* K2MgTiO4 [Pca21]: r2SCAN+rVV10 average volume per atom 15.7 Å^3/atom